Simulation summary

[HSE06] ZnInGaSe₄(110) surface (space group I4̄), terminated by a half layer of InSe₂ over Se, from the bulk band edges: VBM depth below vacuum = 6.33 eV
[r2SCAN] ScRu₂Ge (space group P4/mmm): Sc-site V_zz = -0.30 ×10²¹ V/m², EFG asymmetry (Sc) = 0.00, modulus of the scandium nuclear quadrupole coupling e²Qq/h = 1.61 MHz, highest nuclear quadrupole resonance frequency of scandium = 0.346 MHz, Ru-site V_zz = -4.17 ×10²¹ V/m², EFG asymmetry (Ru) = 0.93